First-principles data

## anti-CdCl2-type Cs2O [R-3m, rhombohedral]
LDA results
cell volume V (hexagonal axes): 275.5 Å³
number of formula units Z: 3

## hcp Co [P63/mmc]
MACE-MPA-0 (machine-learned potential) results
unit cell volume: 21.73 Å³
number of atoms in the cell: 2

## Mg6S5Se [C222]
HSE06 results
cell volume V (24 atoms): 558.6 Å³
volume per atom: 23.28 Å³

## BrClCuLi4N [Imm2, orthorhombic]
PET-OMat-S+D3(BJ) (machine-learned potential) results
unit cell volume (16 atoms): 247.5 Å³

## Cs2K2P3SbZn4 [Cm, monoclinic]
PET-MAD-S 1.6 (machine-learned potential) results
volume of the unit cell: 668.4 Å³
number of atoms in the cell: 24

## Hf-Fe-Ga compound Hf4FeGa [P4/mcc, tetragonal]
MACE-MPA-0 (machine-learned potential) results
unit cell volume: 230.9 Å³
number of formula units Z: 2

## C11b AlCr2 [I4/mmm, tetragonal]
optB88-vdW results
unit cell volume (Z = 2): 74.84 Å³

## cubic perovskite CdCsF3 [Pm-3m, cubic]
BLYP results
unit-cell volume (5 atoms): 98.25 Å³

## wurtzite AlAs [P6_3mc, hexagonal]
PET-OMat-S (machine-learned potential) results
unit-cell volume: 94.22 Å³
number of atoms in the cell: 4
volume per atom: 23.55 Å³

## half-Heusler BiRhZr
PBEsol+SOC results
cell volume (Z = 4): 257.9 Å³

## Hf-Pd compound HfPd [Cmcm, orthorhombic]
WC results
cell volume V: 144.9 Å³
number of formula units Z: 4

## PdSiS3 [C2/m]
rev-vdW-DF2 results
conventional cell volume: 412.8 Å³
number of atoms in the cell: 20

## TlSe-type InTe2Tl
r2SCAN results
unit cell volume (16 atoms): 525.3 Å³
volume per atom: 32.83 Å³

## Ti-Nb-In compound Ti2NbIn [P4/mmm, tetragonal]
PET-OMat-S (machine-learned potential) results
unit cell volume (Z = 1): 74.37 Å³
volume per atom: 18.59 Å³

## cubic perovskite CaO3Sn [Pm-3m, cubic]
MACE-MPA-0 (machine-learned potential) results
unit cell volume: 67.30 Å³
number of atoms in the cell: 5

## rocksalt SbY
PBE results
unit cell volume: 238.7 Å³
number of formula units Z: 4

## Co-Pt-Pd-Ni compound Co3PtPdNi [Pmm2, orthorhombic]
EAM (force field) results
unit cell volume: 73.94 Å³
number of atoms in the cell: 6

## alpha-AgGaO2
SevenNet-l3i5 (machine-learned potential) results
volume of the unit cell (hexagonal axes, 12 atoms): 150.6 Å³

## LuP4Sc5Se4 [P-1, triclinic]
PBEsol results
unit-cell volume: 302.9 Å³
number of atoms in the cell: 14
volume per atom: 21.64 Å³

## Mg-Nb-Co compound MgNbCo2 [Fm-3m, cubic]
LDA results
remark: doubtful
unit cell volume (Z = 4): 205.2 Å³

## InAlSe3 [R32]
PBEsol results
unit cell volume (hexagonal axes, 30 atoms): 684.8 Å³

## Pb3S2Se2Sn [Pmm2, orthorhombic]
SOGGA results
cell volume V: 208.8 Å³
number of atoms in the cell: 8

## thallium strontium selenide (Tl2SrSe2) [R-3m, rhombohedral]
HSE06+D3 results
cell volume V (hexagonal axes, Z = 3): 453.3 Å³
volume per atom: 30.22 Å³

## Ta2WNi [P4/mmm]
HSEsol results
unit cell volume: 60.94 Å³
number of atoms in the cell: 4
volume per atom: 15.23 Å³

## PbFe2SnO6 [Fm-3m]
PBEsol results
unit cell volume (40 atoms): 443.4 Å³

## As2O6S [C2/c, monoclinic]
PBEsol results
remark: doubtful: two programs disagree under PBEsol
unit-cell volume: 485.6 Å³
number of atoms in the cell: 36

## AgO6SnTe [C2/c, monoclinic]
r2SCAN results
volume of the conventional unit cell (36 atoms): 466.6 Å³
volume per atom: 12.96 Å³

## copper iron iodide (Cu2FeI4) [I-42m, tetragonal]
HSE06 results
cell volume V: 462.5 Å³
number of atoms in the cell: 14

## cesium cobalt rhodium chloride (CsCo2RhCl8) [R-3, rhombohedral]
r2SCAN+U+rVV10 results
unit cell volume (hexagonal axes, Z = 3): 884.5 Å³
volume per atom: 24.57 Å³

## calcium ruthenium nickel oxide (CaRuNi3O8) [R-3m, rhombohedral]
PBEsol results
remark: doubtful
unit cell volume (hexagonal axes, 39 atoms): 468.4 Å³

## Mn-Fe-Ni compound MnFe5Ni6 [P4/mmm, tetragonal]
PBEsol results
unit cell volume (12 atoms): 128.3 Å³

## Pd5Tl3 [C2/c]
r2SCAN results
volume of the conventional unit cell (32 atoms): 589.1 Å³
volume per atom: 18.41 Å³